First-principles data

[r²SCAN] tetragonal RbZn4SbAs2 [P4/nmm]: unit cell volume (Z = 2) = 384.5 Å³
[r²SCANh] triclinic NaCa3NbN4 [P-1]: cell volume V (18 atoms) = 290.9 Å³, volume per atom = 16.16 Å³
[HSE06+D3(BJ)] triclinic H2InI3Br2 [P1]: volume of the unit cell (Z = 1) = 257.9 Å³, volume per atom = 32.24 Å³
[PET-OMat-S (machine-learned potential)] orthorhombic InAl2P2As [Imm2]: volume of the unit cell = 280.4 Å³, number of formula units Z = 2, volume per atom = 23.37 Å³